DFT results

[r2SCAN+rVV10] 1L tin monoxide contacted by platinum(100): unrelaxed work of separation = 2.916 J/m², spacing = 2.131 Å, work function of the contact = 5.796 eV, change of vacuum level on adding the sheet = -1.574 eV
[r2SCAN+rVV10] 1L MoSSe (Se side down) contacted by gold(100): unrelaxed work of separation = 0.721 J/m², spacing = 2.771 Å, work function of the contact = 5.176 eV, change of vacuum level on adding the sheet = 0.146 eV
[r2SCAN+rVV10] monolayer SnS2 on AuAl2(111) (remark: the sheet didn't stay whole): unrelaxed work of separation = 2.58 J/m², spacing = 1.62 Å, work function of the contact = 4.56 eV
[r2SCAN+rVV10] 1L molybdenum diselenide contacted by copper(110): unrelaxed work of separation = 0.993 J/m², spacing = 2.29 Å, work function of the contact = 4.47 eV
[r2SCAN+rVV10] monolayer BiOI on TaN(110) (remark: the sheet didn't stay whole): unrelaxed work of separation = 1.154 J/m², spacing = 2.653 Å
[r2SCAN+rVV10] 1L molybdenum diselenide contacted by lead(100): unrelaxed work of separation = 0.375 J/m², spacing = 3.33 Å, work function of the contact = 3.98 eV, change of vacuum level on adding the sheet = 0.357 eV
[r2SCAN+rVV10] monolayer phosphorene on V(110) (remark: the sheet didn't stay whole): unrelaxed work of separation = 5.92 J/m², spacing = 1.74 Å, work function of the contact = 4.93 eV, change of vacuum level on adding the sheet = -0.513 eV
[r2SCAN+rVV10] 1L molybdenum disulfide contacted by bismuth(01-12): unrelaxed work of separation = 0.362 J/m², spacing = 3.47 Å, work function of the contact = 4.22 eV
[r2SCAN+rVV10] 1L platinum diselenide contacted by scandium(0001) (remark: the sheet didn't stay whole): unrelaxed work of separation = 3.70 J/m², spacing = 1.96 Å, work function of the contact = 3.65 eV, change of vacuum level on adding the sheet = 1.44 eV
[r2SCAN+rVV10] 1L α-In2Se3 (tetrahedral indium down) contacted by antimony(01-12): unrelaxed work of separation = 0.278 J/m², spacing = 3.441 Å, work function of the contact = 4.254 eV, change of vacuum level on adding the sheet = 1.445 eV
[r2SCAN+rVV10] 1L gallium telluride contacted by HfSiS: unrelaxed work of separation = 0.290 J/m², spacing = 3.303 Å, work function of the contact = 4.721 eV, change of vacuum level on adding the sheet = -0.103 eV
[r2SCAN+rVV10] 1L bismuth telluride contacted by indium(001): unrelaxed work of separation = 0.435 J/m², spacing = 3.10 Å, work function of the contact = 3.98 eV, change of vacuum level on adding the sheet = 0.270 eV
[r2SCAN+rVV10] monolayer SnS on NbS2: unrelaxed work of separation = 0.483 J/m², spacing = 2.85 Å, work function of the contact = 6.28 eV, change of vacuum level on adding the sheet = -1.29 eV
[r2SCAN+rVV10] 1L bismuth telluride contacted by platinum(110) (remark: the sheet didn't stay whole): unrelaxed work of separation = 3.486 J/m², spacing = 1.582 Å, work function of the contact = 5.586 eV, change of vacuum level on adding the sheet = -0.844 eV
[r2SCAN+rVV10] 1L zirconium diselenide contacted by titanium nitride (110): unrelaxed work of separation = 1.549 J/m², spacing = 2.504 Å, work function of the contact = 3.071 eV, change of vacuum level on adding the sheet = 1.910 eV
[r2SCAN+rVV10] monolayer α-In2Se3 (octahedral In down) on Ti(10-10) (remark: the sheet didn't stay whole): unrelaxed work of separation = 6.22 J/m², spacing = 0.953 Å, work function of the contact = 3.68 eV, change of vacuum level on adding the sheet = 0.921 eV
[r2SCAN+rVV10] 1L WSSe (Se side down) contacted by copper(110): unrelaxed work of separation = 0.863 J/m², spacing = 2.36 Å, work function of the contact = 4.45 eV
[r2SCAN+rVV10] 1L bismuth selenide contacted by aluminum(111): unrelaxed work of separation = 0.506 J/m², spacing = 2.833 Å, work function of the contact = 4.136 eV, change of vacuum level on adding the sheet = 0.463 eV
[r2SCAN+rVV10] 1L palladium disulfide contacted by niobium carbide (100): unrelaxed work of separation = 0.946 J/m², spacing = 2.70 Å, work function of the contact = 3.70 eV, change of vacuum level on adding the sheet = 0.773 eV
[r2SCAN+rVV10] 1L WSSe (S side down) contacted by thallium(10-10): unrelaxed work of separation = 0.417 J/m², spacing = 2.982 Å, work function of the contact = 3.641 eV, change of vacuum level on adding the sheet = -0.043 eV
[r2SCAN+rVV10] 1L palladium diselenide contacted by zirconium silicon telluride: unrelaxed work of separation = 0.284 J/m², spacing = 3.29 Å, work function of the contact = 4.85 eV, change of vacuum level on adding the sheet = 0.127 eV
[r2SCAN+rVV10] 1L gallium telluride contacted by tungsten(110): unrelaxed work of separation = 1.31 J/m², spacing = 2.58 Å, work function of the contact = 4.93 eV, change of vacuum level on adding the sheet = -0.688 eV
[r2SCAN+rVV10] monolayer ZrSe2 on Sc(10-10) (remark: the sheet didn't stay whole): unrelaxed work of separation = 2.25 J/m², spacing = 1.72 Å, work function of the contact = 3.70 eV, change of vacuum level on adding the sheet = 1.34 eV
[r2SCAN+rVV10] monolayer ZrS2 on Ti2CCl2: unrelaxed work of separation = 0.243 J/m², spacing = 3.32 Å, work function of the contact = 4.65 eV, change of vacuum level on adding the sheet = 0.668 eV